At the SevenNet-0 (machine-learned potential) level, Au4Cd2Mg2Ba3 (space group Imm2) shows a volume of the unit cell (Z = 2) of 621.1 Å³.